Simulation summary

- yavapaiite-type BaSn(PO4)2: hybrid DFT (HSE06) ε∞ 2.70, optical index n 1.64, linear birefringence 0.035, R (below Eg) 0.059, optical polarizability 14.7 Å³ per formula unit
- Cu2MgGeTe4 (I-42m), temperature: 600, bands: hse06, carriers: electrons, doping: 19: perturbation theory (r2SCAN) high-frequency dielectric constant ε∞ used in the AMSET calculation 12.6
- Na2HgF6 (sodium mercury fluoride) (Pnnm): hybrid DFT (HSE06) calculated smallest direct gap 3.28 eV, calculated band-gap energy (incl. SOC) 2.56 eV
- Yb2CdSb2 (ytterbium cadmium antimonide) (Cmc21), electrons in the conduction band: r2SCAN + SOC (remark: The undoped crystal's own electrons and holes change the coefficient by 10 μV/K or more up to 10²⁰ per cm³ at 300 K, up to 10²¹ at 600 K and up to 10²¹ at 900 K, and the second set's often at heavier doping and lower temperature too. Those values hang on the overlap, and on giving electrons and holes the same relaxation time. r2SCAN can close a real gap. HSE06 gives these bands no gap) thermoelectric power at 600 K and a carrier density of 1e+18 cm⁻³ -74 uV/K, thermoelectric power at 600 K and a carrier density of 1e+19 cm⁻³ -74 uV/K, thermoelectric power at 600 K and a carrier density of 1e+20 cm⁻³ -73 uV/K, thermoelectric power at 600 K and a carrier density of 1e+21 cm⁻³ -60 uV/K
- Mn3Pd12Sb (manganese palladium antimonide) (P4/mmm): DFT (r2SCAN) antimony electric field gradient (Vzz) 1.17 ×10²¹ V/m², Sb-site field-gradient asymmetry parameter 0.00, Sb quadrupolar coupling magnitude 15.4 MHz, highest zero-field quadrupole resonance frequency of the Sb nuclei 4.62 MHz
- CaZr2Rh3 (P4/mmm): DFT (r2SCAN) ρλ product along the least favorable axis 18.4 ×10⁻¹⁶ Ω m²
- VWS2Te2 (P3m1): PBEsol+DMFT maximum dynamically screened moment of a d shell in the paramagnetic state 0.656 μ_B, largest instantaneous d-shell moment m_inst 1.929 μ_B, quasiparticle mass enhancement 1/Z 1.594
- CrFeP (chromium iron phosphide) (Pnma): DFT (r2SCAN) net magnetic moment μ 0.00 μB per atom
- Cr-Pd-Au compound CrPd2Au6 (C2/m): hybrid DFT (HSE06) calculated band-gap energy 0.00 eV
- Rb2KVS4 (rubidium potassium vanadium sulfide) (Pmmn): r2SCAN+rVV10 energy above the convex hull 56 meV atom⁻¹, cohesive energy (E_coh) 3.82 eV atom⁻¹, calculated density 2.70 g cm⁻³
- Tl(10-10)/monolayer MoTe2 contact: r2SCAN+rVV10 with HSE06 band edges (remark: this method failed a lab check: a barrier's change between two contacts, against spectra) n-type SBH 0.345 eV, p-type SBH 1.031 eV
- Rb2NbSeI2Br3 (Fmm2): PET-MAD-S 1.6 (machine-learned potential) average volume per atom 35.6 A^3/atom
- P63/mmc Cd(10-10) on I-42d CdSnP2(100): r2SCAN+rVV10 with HSE06 band edges (remark: this method failed a lab check: a barrier's change between two metals on one substrate) n-type SBH 0.37 eV, p-type SBH 0.83 eV
- LaAlTeO6 (P6322): a learned potential, quasi-harmonic to first order, on a structure that the potential relaxed and DFT didn't MLIP-predicted c-axis CTE at room temperature 3.1 ×10⁻⁶ K⁻¹
- Ce4O4Se3 (C2/m): DFT (r2SCAN) enthalpy of formation -3.05 eV atom⁻¹
- Pnma Na2S5(011) on Fd-3m Si(100): r2SCAN+rVV10 work per unit area to separate the interface into two free surfaces 1.43 J m-2, shortest film–substrate distance 2.06 angstrom, dipole potential step across the interface -0.312 eV
- C3H10N2O3 (P21/c): r2SCAN+rVV10 energy above the convex hull 64 meV atom⁻¹, cohesive energy (E_coh) 4.19 eV atom⁻¹, calculated density 1.52 g cm⁻³
- AgIn5S8 (P-42m), at 300 K: r2SCAN+rVV10 a-axis κph within one 100 nm crystallite 2.1 W/m-K, single-grain lattice thermal conductivity κl (b axis, 100 nm grain) 2.1 W/m-K, c-axis lattice thermal conductivity of a single 100 nm grain 0.51 W/m-K
- Ba3ScO (barium scandium oxide) (Pm-3m): TM average volume per atom 34.0 A^3/atom
- SiO2 (C2), V substituting for Si (site 4 of 4), 25% V: PBEsol+SOC total spin moment ms of the cell 1 μ_B, maximum local spin moment 0.914 μ_B, max. abs. orbital moment on a single atom 0.036 μ_B
- MgSn4Se5 (magnesium tin selenide) (I4/m): DFT (r2SCAN) CBM effective mass 0.20 m₀
- InGaZnO4 (P2/m), N on O's site next to W on In's site, an ordered alloy: DFT (r2SCAN) (remark: N_O–W_In(+7) has rearranged away from the named sites; N_O–W_In(+7) may not be converged; N_O–W_In(+5) is lower with its parts further apart; the host may rearrange around N_O–W_In(+5); N_O–W_In(+5) may not be converged) (7+/5+) level relative to the valence band maximum -0.75 eV
- InPO4(001)/Cu3TaS4(110) heterojunction: r2SCAN+rVV10 with HSE06 band edges band offset VBM(InPO4) − VBM(Cu3TaS4) -1.49 eV, band offset CBM(InPO4) − CBM(Cu3TaS4) 0.19 eV
- Na6WN4 (sodium tungsten nitride) (P63mc): DFT (r2SCAN) calculated smallest direct gap 2.11 eV, calculated band-gap energy (incl. SOC) 2.11 eV
- AlB2-type MgB2 (P6/mmm): vdW-DF-cx density of states within about 0.4 eV of the Fermi energy 0.219 states/eV per atom
- Mg-Ni-In compound Mg2NiIn8 (P4/mmm): DFT (r2SCAN) shear modulus 12.7 GPa, Young's modulus of elasticity 35.3 GPa, Poisson ratio (ν) 0.39, calculated density 6.79 g cm⁻³, K 52.0 GPa, universal elastic anisotropy index 1.0
- ordered Mg0.5Zn0.5Se (Pmc21), (110) surface, top layer MgZnSe2, then MgZnSe2, from the bulk band edges: hybrid DFT (HSE06) surface EA 3.59 eV
- BaCuSiTe3 (Pc): r2SCAN+rVV10 Pugh's ductility index (B/G) 1.87, longitudinal wave speed cL 2.93 km/s, transverse acoustic velocity 1.64 km/s, average speed of sound 1.82 km/s, Debye temperature (ΘD) 173 K, κ_min 0.35 W/m-K
- Co-Zn-Al compound Co4ZnAl5 (P4/mmm): DFT (r2SCAN) average volume per atom 12.1 A^3/atom
- ordered Hf0.5Zr0.5O2 (P-1), p-type transport: r2SCAN + SOC thermoelectric power at 900 K and a carrier density of 1e+18 cm⁻³ 792 uV/K, thermoelectric power at 900 K and a carrier density of 1e+19 cm⁻³ 594 uV/K, thermoelectric power at 900 K and a carrier density of 1e+20 cm⁻³ 396 uV/K, thermoelectric power at 900 K and a carrier density of 1e+21 cm⁻³ 199 uV/K
- NaLiNb2O4 (sodium lithium niobium oxide) (P-6m2), superlattice with a 2 + 2 repeat: MGGAC hole effective mass (harmonic mean over directions) 0.694 m₀
- InSe3 (indium selenide) (P1): r2SCAN and r2SCAN+rVV10 (remark: signs depend on the cell's orientation) electronic EO coefficient r11^el 6.26 pm/V, electronic EO coefficient r22^el -5.73 pm/V, electronic EO coefficient r33^el -1.44 pm/V, electronic EO coefficient r62^el -2.70 pm/V, electronic EO coefficient r42^el -0.15 pm/V, electronic EO coefficient r43^el 1.01 pm/V